DFT results

* Bi$_{4}$Ca$_{2}$Ga (space group I4/mmm): r²SCAN+rVV10 energy above hull 87 meV/atom, cohesive energy 2.99 eV/atom, states at Fermi level 0.34 per eV per atom, unenhanced Sommerfeld coefficient 5.67 mJ/(mol K²), density 7.65 g/cm³, formation energy with spin-orbit coupling -0.473 eV/atom
* AgIn$_{12}$La$_{3}$ (space group P4/mmm): DFT (r2SCAN) energy above hull 36 meV/atom, cohesive energy 3.14 eV/atom, states at Fermi level 0.34 per eV per atom, unenhanced Sommerfeld coefficient 13.0 mJ/(mol K²), density 7.56 g/cm³
* Cu$_{2}$Zr (space group Cmcm): DFT (r2SCAN) energy above hull 66 meV/atom, cohesive energy 4.61 eV/atom, states at Fermi level 0.28 per eV per atom, unenhanced Sommerfeld coefficient 2.01 mJ/(mol K²), density 7.96 g/cm³
* Ba$_{2}$CaOSi (space group C2/m): PET-OMAD-S (machine-learned potential) mean linear thermal expansion coefficient at 300 K 26.35 10⁻⁶/K, mean Grüneisen parameter at 300 K 2.329, heat capacity at constant pressure at 300 K 124.40 J/(mol K), entropy at 298.15 K 186.25 J/(mol K)
* amorphous 91.9SiO$_{2}$-8.1P$_{2}$O$_{5}$ (mol%): r²SCAN+rVV10 (remark: a learned potential made the glass; the cells have voids) vibrational entropy at 300 K 1.70 k_B per atom, zero-point energy 106 meV/atom
* BiLa$_{5}$Sn$_{2}$ (space group I4/mcm): DFT (r2SCAN) energy above hull 24 meV/atom, cohesive energy 4.43 eV/atom, states at Fermi level 0.63 per eV per atom, unenhanced Sommerfeld coefficient 11.92 mJ/(mol K²), density 6.92 g/cm³, formation energy with spin-orbit coupling -0.863 eV/atom
* In$_{3}$Mg$_{2}$Y (space group Cmmm): DFT (r2SCAN) energy above hull 15 meV/atom, cohesive energy 2.83 eV/atom, states at Fermi level 0.38 per eV per atom, unenhanced Sommerfeld coefficient 5.34 mJ/(mol K²), density 5.66 g/cm³
* TiZrCN (space group R3m): PBEsol+DMFT electronic heat capacity coefficient γ 3.168 mJ/(mol K²)
* MgPd5P (space group P4/mmm): DFT (r2SCAN) specific heat at 300 K 0.287 J/(g K), electrons part of heat capacity 1.4 J/(mol K)
* Ni$_{2}$Pt$_{7}$ (space group P-31m): PBEsol+DMFT electronic heat capacity coefficient γ 62.316 mJ/(mol K²)
* AgSrZn$_{2}$ (space group Pmn2$_{1}$): DFT (r2SCAN) energy above hull 54 meV/atom, cohesive energy 2.12 eV/atom, states at Fermi level 0.43 per eV per atom, unenhanced Sommerfeld coefficient 4.08 mJ/(mol K²), density 5.88 g/cm³
* Ta4C3 (space group R3m): DFT (r2SCAN) energy above hull 59 meV/atom, cohesive energy 8.47 eV/atom, states at Fermi level 0.19 per eV per atom, unenhanced Sommerfeld coefficient 3.08 mJ/(mol K²), density 14.67 g/cm³, formation energy with spin-orbit coupling -0.659 eV/atom
* LaIrP (space group I41md): DFT (r2SCAN) energy above hull 36 meV/atom, cohesive energy 6.14 eV/atom, states at Fermi level 0.53 per eV per atom, unenhanced Sommerfeld coefficient 3.75 mJ/(mol K²), density 9.71 g/cm³, formation energy with spin-orbit coupling -1.315 eV/atom
* CGaNSi (space group P3m1): DFT (r2SCAN) entropy at 298.15 K 47.76 J/(mol K)
* Co$_{2}$RhSc$_{4}$ (space group R-3m): DFT (r2SCAN) energy above hull 110 meV/atom, cohesive energy 4.80 eV/atom, states at Fermi level 0.34 per eV per atom, unenhanced Sommerfeld coefficient 5.60 mJ/(mol K²), density 5.41 g/cm³
* FeGeY (space group I4/mmm): PBEsol+DMFT electronic heat capacity coefficient γ 6.630 mJ/(mol K²)